Computed values

Compound  Symmetry  measured  Theory  Result
alpha-ammonium dinitramide ((NH4)(N3O4))  -  -  r2SCAN+rVV10 shifted to the HSE06 gap  RI (long-wavelength limit) 1.73; ε∞ 3.01; index of refraction at 589 nm 1.78; long-wavelength refractive-index anisotropy 0.347; refractive-index anisotropy at 589 nm 0.405; Abbe number Vd 21
Cs2AgBaBr5  Cmc21, orthorhombic  -  r2SCAN+rVV10 shifted to the HSE06 gap  RI (long-wavelength limit) 1.76; ε∞ 3.10; index of refraction at 589 nm 1.79; long-wavelength refractive-index anisotropy 0.025; refractive-index anisotropy at 589 nm 0.029; Abbe number Vd 31
C19H12ClN3O  P-1  -  r2SCAN+rVV10 shifted to the HSE06 gap  RI (long-wavelength limit) 2.00; ε∞ 3.98; index of refraction at 589 nm 2.15; long-wavelength refractive-index anisotropy 0.704; refractive-index anisotropy at 589 nm 0.914; Abbe number Vd 6.8
ZrI2  P-1  -  r2SCAN+rVV10 shifted to the HSE06 gap  RI (long-wavelength limit) 2.89; ε∞ 8.36; index of refraction at 589 nm 2.95; long-wavelength refractive-index anisotropy 0.236; refractive-index anisotropy at 589 nm 0.724; threshold energy for direct absorption of 1 per micrometer 1.09 eV
V6O7F5  P1, triclinic  -  r2SCAN+U shifted to the HSE06 gap  RI (long-wavelength limit) 2.44; ε∞ 5.98; index of refraction at 589 nm 2.81; long-wavelength refractive-index anisotropy 0.428; refractive-index anisotropy at 589 nm 0.536; threshold energy for direct absorption of 1 per micrometer 1.66 eV
K5Tl3O  Cmcm, orthorhombic  -  r2SCAN shifted to the HSE06 gap + spin-orbit coupling  RI (long-wavelength limit) 3.80; ε∞ 14.4; index of refraction at 589 nm 2.74; long-wavelength refractive-index anisotropy 0.975; refractive-index anisotropy at 589 nm 0.192; threshold energy for direct absorption of 1 per micrometer 0.65 eV
Zr2RhIrBi2  Pm  -  r2SCAN shifted to the HSE06 gap  RI (long-wavelength limit) 4.04; ε∞ 16.4; index of refraction at 589 nm 4.93; long-wavelength refractive-index anisotropy 0.003; refractive-index anisotropy at 589 nm 0.031; threshold energy for direct absorption of 1 per micrometer 1.31 eV
GeAt2  R-3m  -  r2SCAN shifted to the HSE06 gap + spin-orbit coupling  RI (long-wavelength limit) 3.36; ε∞ 11.3; index of refraction at 589 nm 4.19; long-wavelength refractive-index anisotropy 0.371; refractive-index anisotropy at 589 nm 0.795; threshold energy for direct absorption of 1 per micrometer 1.32 eV
KDyMgBr6  P-31c, trigonal  -  r2SCAN+rVV10 shifted to the HSE06 gap  RI (long-wavelength limit) 1.76; ε∞ 3.11; index of refraction at 589 nm 1.80; long-wavelength refractive-index anisotropy 0.019; refractive-index anisotropy at 589 nm 0.022; Abbe number Vd 33
Rb3Ag3MgCl8  R-3m, rhombohedral  -  r2SCAN+rVV10 shifted to the HSE06 gap  RI (long-wavelength limit) 1.71; ε∞ 2.92; index of refraction at 589 nm 1.73; long-wavelength refractive-index anisotropy 0.012; refractive-index anisotropy at 589 nm 0.014; Abbe number Vd 43
CsLi2Cd2F7  Imm2  -  r2SCAN shifted to the HSE06 gap  RI (long-wavelength limit) 1.51; ε∞ 2.29; index of refraction at 589 nm 1.52; long-wavelength refractive-index anisotropy 0.001; refractive-index anisotropy at 589 nm 0.001; Abbe number Vd 75
SrBiMnSbO6  Pc, monoclinic  -  r2SCAN+U shifted to the HSE06 gap  RI (long-wavelength limit) 2.12; ε∞ 4.49; index of refraction at 589 nm 2.19; long-wavelength refractive-index anisotropy 0.043; refractive-index anisotropy at 589 nm 0.048; Abbe number Vd 23
BiSe2  C2/m, monoclinic  -  r2SCAN+rVV10 shifted to the HSE06 gap  RI (long-wavelength limit) 3.77; ε∞ 14.2; index of refraction at 589 nm 4.16; long-wavelength refractive-index anisotropy 0.413; refractive-index anisotropy at 589 nm 0.849; threshold energy for direct absorption of 1 per micrometer 1.04 eV
PbMg(CO3)2  R-3  -  r2SCAN shifted to the HSE06 gap + spin-orbit coupling  RI (long-wavelength limit) 1.84; ε∞ 3.39; index of refraction at 589 nm 1.88; long-wavelength refractive-index anisotropy 0.189; refractive-index anisotropy at 589 nm 0.202; Abbe number Vd 32
C4H10I3NOPb  P212121, orthorhombic  -  r2SCAN shifted to the HSE06 gap + spin-orbit coupling  RI (long-wavelength limit) 2.09; ε∞ 4.37; index of refraction at 589 nm 2.23; long-wavelength refractive-index anisotropy 0.135; refractive-index anisotropy at 589 nm 0.193; Abbe number Vd 8.6
BaTbIO6  P312, trigonal  -  r2SCAN shifted to the HSE06 gap  RI (long-wavelength limit) 1.77; ε∞ 3.15; index of refraction at 589 nm 1.80; long-wavelength refractive-index anisotropy 0.058; refractive-index anisotropy at 589 nm 0.062; Abbe number Vd 43
Ca3MgFe2(CO3)6  P-1, triclinic  -  r2SCAN+U shifted to the HSE06 gap  RI (long-wavelength limit) 1.70; ε∞ 2.88; index of refraction at 589 nm 1.72; long-wavelength refractive-index anisotropy 0.197; refractive-index anisotropy at 589 nm 0.210; Abbe number Vd 51
calcium ferrite-type CaAl2O4  Pnma, orthorhombic  CaAl2O4 (P21/c): refractive index = 1.643 (at 589 nm), size of the birefringence = 0.02 (single crystal, at 589 nm)  r2SCAN shifted to the HSE06 gap  RI (long-wavelength limit) 1.77; ε∞ 3.13; index of refraction at 589 nm 1.78; long-wavelength refractive-index anisotropy 0.009; refractive-index anisotropy at 589 nm 0.009; Abbe number Vd 77
MgNiPt2O6  Cmmm, orthorhombic  -  r2SCAN+U shifted to the HSE06 gap  RI (long-wavelength limit) 2.58; ε∞ 6.66; index of refraction at 589 nm 2.76; long-wavelength refractive-index anisotropy 0.126; refractive-index anisotropy at 589 nm 0.180; Abbe number Vd 11
KLiPu2S4  Cmcm, orthorhombic  -  r2SCAN shifted to the HSE06 gap  RI (long-wavelength limit) 2.39; ε∞ 5.73; index of refraction at 589 nm 2.42; long-wavelength refractive-index anisotropy 0.166; refractive-index anisotropy at 589 nm 0.118; threshold energy for direct absorption of 1 per micrometer 1.67 eV
GeSe2  Fdd2, orthorhombic  GeSe2 (phase not stated): refractive index = 3.32 (at 589 nm, greatest principal value)  r2SCAN+rVV10 shifted to the HSE06 gap  RI (long-wavelength limit) 2.52; ε∞ 6.37; index of refraction at 589 nm 2.76; long-wavelength refractive-index anisotropy 0.078; refractive-index anisotropy at 589 nm 0.117; threshold energy for direct absorption of 1 per micrometer 2.55 eV
LiCa2HgF8  P-1, triclinic  -  r2SCAN shifted to the HSE06 gap  RI (long-wavelength limit) 1.74; ε∞ 3.04; index of refraction at 589 nm 1.87; long-wavelength refractive-index anisotropy 0.393; refractive-index anisotropy at 589 nm 0.739; threshold energy for direct absorption of 1 per micrometer 1.93 eV
Ca3VN3  Cmcm, orthorhombic  -  r2SCAN shifted to the HSE06 gap  RI (long-wavelength limit) 2.68; ε∞ 7.16; long-wavelength refractive-index anisotropy 0.785; refractive-index anisotropy at 589 nm 0.994; threshold energy for direct absorption of 1 per micrometer 1.89 eV; computed onset energy in excess of the band gap Eg 0.00 eV
ZnO  P3m1, trigonal  ZnO (2H, P63mc): electronic permittivity = 3.72; ZnO (wurtzite, P63mc): refractive index = 2.029 (one of two listed values); ZnO (zincite, P63mc): size of the birefringence = 0.016 (at 589 nm, uniaxial positive)  r2SCAN shifted to the HSE06 gap  RI (long-wavelength limit) 1.95; ε∞ 3.80; index of refraction at 589 nm 2.06; long-wavelength refractive-index anisotropy 0.007; refractive-index anisotropy at 589 nm 0.002; threshold energy for direct absorption of 1 per micrometer 2.50 eV